AgCuIn2Sn2S8 (space group Imm2), electrons | HSE06 + SOC | Seebeck coefficient α for a doping density of 1e+18/cm³ at 900 K: -508 μV K⁻¹ | Seebeck coefficient α for a doping density of 1e+19/cm³ at 900 K: -318 μV K⁻¹ | Seebeck coefficient α for a doping density of 1e+20/cm³ at 900 K: -171 μV K⁻¹
Be8Na6O11 (space group P-1, No. 2), conduction-band electrons | HSE06 + SOC | Seebeck coefficient α for a doping density of 1e+18/cm³ at 900 K: -566 μV K⁻¹ | Seebeck coefficient α for a doping density of 1e+19/cm³ at 900 K: -369 μV K⁻¹ | Seebeck coefficient α for a doping density of 1e+20/cm³ at 900 K: -182 μV K⁻¹
Pd4ZrHf2Sb4 (space group I-42m, No. 121), conduction-band electrons | r2SCAN + SOC (remark: The undoped crystal's own electrons and holes change the coefficient by 10 μV/K or more up to 10¹⁹ per cm³ at 900 K, and the second set's often at heavier doping and lower temperature too. Those values hang on the gap, and on giving electrons and holes the same relaxation time. HSE06 gives these bands a gap of 0.93 eV) | Seebeck coefficient α for a doping density of 1e+18/cm³ at 900 K: -145 μV K⁻¹ | Seebeck coefficient α for a doping density of 1e+19/cm³ at 900 K: -496 μV K⁻¹ | Seebeck coefficient α for a doping density of 1e+20/cm³ at 900 K: -348 μV K⁻¹ | Seebeck coefficient α for a doping density of 1e+21/cm³ at 900 K: -163 μV K⁻¹
La2ScInO6 (space group P21/c), electrons | r2SCAN + SOC | Seebeck coefficient α for a doping density of 1e+18/cm³ at 900 K: -811 μV K⁻¹ | Seebeck coefficient α for a doping density of 1e+19/cm³ at 900 K: -612 μV K⁻¹ | Seebeck coefficient α for a doping density of 1e+20/cm³ at 900 K: -414 μV K⁻¹ | Seebeck coefficient α for a doping density of 1e+21/cm³ at 900 K: -220 μV K⁻¹
half-Heusler SnInLi, holes in the valence band | r2SCAN + SOC (remark: The undoped crystal's own electrons and holes change the coefficient by 10 μV/K or more up to 10²⁰ per cm³ at 300 K, up to 10²⁰ at 600 K and up to 10²⁰ at 900 K, and the second set's often at heavier doping and lower temperature too. Those values, of which some even have their sign reversed, hang on the overlap, and on giving electrons and holes the same relaxation time. r2SCAN can close a real gap. HSE06 gives these bands no gap) | Seebeck coefficient α for a doping density of 1e+18/cm³ at 900 K: -35 μV K⁻¹ | Seebeck coefficient α for a doping density of 1e+19/cm³ at 900 K: -32 μV K⁻¹ | Seebeck coefficient α for a doping density of 1e+20/cm³ at 900 K: -1 μV K⁻¹ | Seebeck coefficient α for a doping density of 1e+21/cm³ at 900 K: 57 μV K⁻¹
weberite-type TaLa3O7, conduction-band electrons | HSE06 + SOC | Seebeck coefficient α for a doping density of 1e+18/cm³ at 900 K: -758 μV K⁻¹ | Seebeck coefficient α for a doping density of 1e+19/cm³ at 900 K: -560 μV K⁻¹ | Seebeck coefficient α for a doping density of 1e+20/cm³ at 900 K: -361 μV K⁻¹ | Seebeck coefficient α for a doping density of 1e+21/cm³ at 900 K: -158 μV K⁻¹
Rh2S3 (space group Pbcn), holes | HSE06 + SOC | Seebeck coefficient α for a doping density of 1e+18/cm³ at 900 K: 592 μV K⁻¹ | Seebeck coefficient α for a doping density of 1e+19/cm³ at 900 K: 445 μV K⁻¹ | Seebeck coefficient α for a doping density of 1e+20/cm³ at 900 K: 264 μV K⁻¹ | Seebeck coefficient α for a doping density of 1e+21/cm³ at 900 K: 142 μV K⁻¹
cubic NbAgO3, holes in the valence band | r2SCAN + SOC | Seebeck coefficient α for a doping density of 1e+18/cm³ at 900 K: 912 μV K⁻¹ | Seebeck coefficient α for a doping density of 1e+19/cm³ at 900 K: 715 μV K⁻¹ | Seebeck coefficient α for a doping density of 1e+20/cm³ at 900 K: 517 μV K⁻¹ | Seebeck coefficient α for a doping density of 1e+21/cm³ at 900 K: 323 μV K⁻¹